r2SCAN meta-GGA run on Fe₃Pt₄Ag in P4/mmm, no. 123 finished: energy above the convex hull = 13 meV atom⁻¹, energy of cohesion = 5.22 eV per atom, N(E_F) = 0.61 per eV per atom, bare Sommerfeld coefficient = 11.60 mJ/(mol K²), crystallographic density D_x = 15.13 g/cm3, formation enthalpy with spin-orbit coupling = -0.256 eV per atom
r2SCAN meta-GGA run on orthorhombic europium(III) fluoride (EuF3) finished: phonon entropy S_ph(50 K) = 6.4 J/(mol K), phonon entropy S_ph(100 K) = 26.0 J/(mol K), phonon entropy S_ph(200 K) = 68.0 J/(mol K), phonon entropy S_ph(298 K) = 100.4 J/(mol K), phonon entropy S_ph(600 K) = 165.6 J/(mol K), phonon entropy S_ph(1000 K) = 215.2 J/(mol K) [lab value: standard entropy = 108.8 J/(mol K) (orthorhombic, 298 K)]
r2SCAN meta-GGA run on BaMg2In in P4/nmm finished: energy above the convex hull = 94 meV atom⁻¹, energy of cohesion = 2.20 eV per atom, N(E_F) = 0.56 per eV per atom, bare Sommerfeld coefficient = 5.24 mJ/(mol K²), crystallographic density D_x = 3.79 g/cm3
r2SCAN meta-GGA run on Nb₃VMn₈ in P1, no. 1 finished: energy of cohesion = 4.15 eV per atom, N(E_F) = 0.81 per eV per atom, bare Sommerfeld coefficient = 22.8 mJ/(mol K²), crystallographic density D_x = 7.35 g/cm3